Computed values

Compound  Symmetry  Method  Result
Li6AsPO8  #195  DFT (r2SCAN)  volume of the unit cell 157.2 Å³; number of atoms in the cell 16
Ge2S3  #162  r²SCAN+rVV10  unit cell volume 244.0 Å³; number of formula units Z 2
YAlO3  R-3c  DFT-PBE  unit-cell volume (hexagonal axes) 312.0 Å³; number of atoms in the cell 30
Ag2BiIO6  #2  r²SCAN+rVV10  unit cell volume (Z = 2) 276.4 Å³; volume per atom 13.82 Å³
L12 Pt3In  -  CHGNet 0.3.0 (machine-learned potential)  unit cell volume 66.46 Å³; number of formula units Z 1
RhAuBi4  P4/mmm  DFT (r2SCAN)  conventional cell volume 160.7 Å³; number of formula units Z 1
InAlGa4As6  #156  DFT-PBEsol  volume of the conventional unit cell 283.2 Å³; number of atoms in the cell 12
Rh2AgGe  P4/mmm  PET-OMat-S (machine-learned potential)  unit cell volume (4 atoms) 60.01 Å³; volume per atom 15.00 Å³
Ta2V2Cr7FeMo4  I-42m  SevenNet-l3i5 (machine-learned potential)  conventional cell volume 438.5 Å³; number of formula units Z 2; volume per atom 13.70 Å³
IrCo3  #36  DFT-PBE  conventional cell volume (16 atoms) 191.3 Å³; volume per atom 11.96 Å³
CaSrAgGa  #216  DFT-PBEsol  cell volume (Z = 4) 417.4 Å³
InSeCl  #59  HSE06+D3  conventional cell volume 149.6 Å³; number of atoms in the cell 6
K2BaNb2O7  #139  r²SCAN+rVV10  unit cell volume 350.2 Å³; number of formula units Z 2
Mg2HgSeTe2  #8  HSE12s  unit cell volume (12 atoms) 380.0 Å³; volume per atom 31.67 Å³
Sc2RhCu  #51  DFT (r2SCAN)  unit cell volume (8 atoms) 134.3 Å³
MgHfBi  #129  r²SCAN+SOC  unit cell volume 143.0 Å³; number of formula units Z 2; volume per atom 23.84 Å³